Computed values

formula & space group & system & functional & remark & result \\
\hline
MoAu$_8$ & I4/mmm & - & PBEsol & - & D(E) averaged from about 0.2 eV below to about 0.2 eV above E$_F$ 0.694 states/eV per atom \\
Ti$_5$Pt$_4$Pd & P4/mmm & - & vdW-DF2 & - & D(E) averaged from about 0.2 eV below to about 0.2 eV above E$_F$ 1.100 states/eV per atom \\
AgSn & I4/m & (100) surface, 5.3 Å film & GAM & doubtful & D(E) averaged from about 0.2 eV below to about 0.2 eV above E$_F$ 0.478 states/eV per atom \\
B2 PdIn & - & under biaxial strain of +3.6% in the (110) plane & SCAN & - & D(E) averaged from about 0.2 eV below to about 0.2 eV above E$_F$ 0.334 states/eV per atom; E$_{strained}$ − E$_{unstrained}$ 20.75 meV per atom; average in-plane normal stress (+ tensile, − compressive) 5.375 GPa \\
Co$_2$Ag$_2$GaSb & P$\bar{6}$m2 & - & PBEsol & - & D(E) averaged from about 0.2 eV below to about 0.2 eV above E$_F$ 0.822 states/eV per atom \\
Zr$_4$PtGe & I422 & - & r2SCAN+SOC & - & D(E) averaged from about 0.2 eV below to about 0.2 eV above E$_F$ 0.989 states/eV per atom \\
Y3Sb2Te & P-3m1 & - & HSE06 & - & D(E) averaged from about 0.2 eV below to about 0.2 eV above E$_F$ 0.275 states/eV per atom; shear modulus (VRH average) 39.39 GPa; Young's modulus E in the Hill approximation 97.96 GPa; second-order elastic constant C$_{11}$ 114.3 GPa; second-order elastic constant C$_{12}$ 32.34 GPa; second-order elastic constant C$_{13}$ 45.53 GPa \\
LaPtGe$_3$ & I4mm & uniaxially strained by -1.5% along [001] & r2SCAN+SOC & - & D(E) averaged from about 0.2 eV below to about 0.2 eV above E$_F$ 0.270 states/eV per atom; E$_{strained}$ − E$_{unstrained}$ 1.709 meV per atom; uniaxial stress σ (positive in tension) -1.847 GPa \\
B2 VRu & Pm-3m & +1.2% uniaxial strain along [111] & SCAN & - & D(E) averaged from about 0.2 eV below to about 0.2 eV above E$_F$ 1.502 states/eV per atom; average Fermi velocity 3.259 10⁵ m/s; E$_{strained}$ − E$_{unstrained}$ 0.674 meV per atom; uniaxial stress σ (positive in tension) 2.275 GPa \\
RhPb$_2$ & I4/mcm & keeping the RhSn$_2$ lattice & MS-B86bl & - & D(E) averaged from about 0.2 eV below to about 0.2 eV above E$_F$ 0.430 states/eV per atom \\
SnAu$_2$SbBi$_2$ & Cm & at a pressure of 1 GPa & optPBE-vdW & - & D(E) averaged from about 0.2 eV below to about 0.2 eV above E$_F$ 0.321 states/eV per atom \\
Cd4SnSe5 & R-3m & on the lattice of Cd4SnS5 & PBEsol & - & D(E) averaged from about 0.2 eV below to about 0.2 eV above E$_F$ 0.117 states/eV per atom \\
TiFeIrIn & F$\bar{4}$3m & - & LDA & - & D(E) averaged from about 0.2 eV below to about 0.2 eV above E$_F$ 0.309 states/eV per atom; average Fermi velocity 2.106 10⁵ m/s \\
Zn$_3$GeO & Pm$\bar{3}$m & - & mTASK & - & D(E) averaged from about 0.2 eV below to about 0.2 eV above E$_F$ 0.207 states/eV per atom \\
AgAl$_4$Si & R$\bar{3}$m & - & SCAN & - & D(E) averaged from about 0.2 eV below to about 0.2 eV above E$_F$ 0.274 states/eV per atom \\
TaTi$_2$ & Fd$\bar{3}$m & - & r2SCAN & - & D(E) averaged from about 0.2 eV below to about 0.2 eV above E$_F$ 1.251 states/eV per atom; electron spin polarization in an energy window around E$_F$ -9.03 %; maximum atom-resolved spin moment 0.763 Bohr magnetons \\
Pd3Te2 & Cmcm & (100) surface, 7.8 Å film & r2SCAN & doubtful & D(E) averaged from about 0.2 eV below to about 0.2 eV above E$_F$ 0.512 states/eV per atom \\
Ni$_2$AuCd & P4/mmm & - & HSEsol+SOC & - & D(E) averaged from about 0.2 eV below to about 0.2 eV above E$_F$ 0.334 states/eV per atom; average Fermi velocity 6.386 10⁵ m/s \\
ZrPdAl & P63/mmc & on the lattice of ZrNiAl & r2SCAN+rVV10 & - & D(E) averaged from about 0.2 eV below to about 0.2 eV above E$_F$ 0.389 states/eV per atom \\
V$_2$BC & Amm2 & - & N12 & - & D(E) averaged from about 0.2 eV below to about 0.2 eV above E$_F$ 0.528 states/eV per atom; average Fermi velocity 3.748 10⁵ m/s \\
CoSn$_4$ & P4/nbm & under biaxial strain of +1% in the (001) plane & HISS & doubtful: the cells may differ in a second way, such as a distortion that only some of them made, so their differences needn't come from the stated change & D(E) averaged from about 0.2 eV below to about 0.2 eV above E$_F$ 0.227 states/eV per atom; E$_{strained}$ − E$_{unstrained}$ 0.116 meV per atom; average in-plane normal stress (+ tensile, − compressive) 2.179 GPa \\
SnCdSeTe & P2$_1$/m & keeping the SnGeSeTe lattice & LDA & - & D(E) averaged from about 0.2 eV below to about 0.2 eV above E$_F$ 0.111 states/eV per atom \\
Zr2Ti2Ag & Cmmm & - & LDA (VWN) & - & D(E) averaged from about 0.2 eV below to about 0.2 eV above E$_F$ 1.161 states/eV per atom \\
W$_2$B$_3$ & Imm2 & - & r2SCAN-L & - & D(E) averaged from about 0.2 eV below to about 0.2 eV above E$_F$ 0.268 states/eV per atom \\
ordered LaP$_{0.8}$Sb$_{0.2}$ & C2/m & under biaxial strain of +1% in the (001) plane & vdW-DF-cx & doubtful: the average over energy may be far from the value at the Fermi level itself, and can even change the other way & D(E) averaged from about 0.2 eV below to about 0.2 eV above E$_F$ 0.161 states/eV per atom \\
V$_4$Pd & Fmmm & at a pressure of 12 GPa & r2SCAN & - & D(E) averaged from about 0.2 eV below to about 0.2 eV above E$_F$ 1.108 states/eV per atom; shear modulus (VRH average) 58.54 GPa; Young's modulus E in the Hill approximation 162.8 GPa; ν$_H$ 0.391; v$_L$ (polycrystal) 6.377 km s⁻¹; transverse acoustic velocity v$_T$ in polycrystalline form 2.703 km s⁻¹ \\
ZrTiSn (101) & P4/nmm & 10.6 Å slab & r2SCAN & - & D(E) averaged from about 0.2 eV below to about 0.2 eV above E$_F$ 1.173 states/eV per atom \\
ZrNiCuAl & P$\bar{3}$m1 & - & PBEsol & - & D(E) averaged from about 0.2 eV below to about 0.2 eV above E$_F$ 0.527 states/eV per atom; shear modulus (VRH average) 72.24 GPa; Young's modulus E in the Hill approximation 186.7 GPa; E − E(F$\bar{4}$3m) -4.41 meV per atom; ν$_H$ 0.292; v$_L$ (polycrystal) 6.012 km s⁻¹ \\
L12 TiIr3 & Pm-3m & at 6 GPa & HISS & - & D(E) averaged from about 0.2 eV below to about 0.2 eV above E$_F$ 0.402 states/eV per atom; average Fermi velocity 6.321 10⁵ m/s \\
Ti$_2$Co$_4$AlIr & P4/mmm & - & r2SCAN & - & D(E) averaged from about 0.2 eV below to about 0.2 eV above E$_F$ 0.560 states/eV per atom \\
Ti2SiPTe2 & P-4m2 & - & MS1 & - & D(E) averaged from about 0.2 eV below to about 0.2 eV above E$_F$ 0.314 states/eV per atom \\
BaMn$_3$O$_4$ & Cmmm & - & r2SCAN & - & D(E) averaged from about 0.2 eV below to about 0.2 eV above E$_F$ 0.316 states/eV per atom; electron spin polarization in an energy window around E$_F$ -25.91 %; maximum atom-resolved spin moment 3.923 Bohr magnetons \\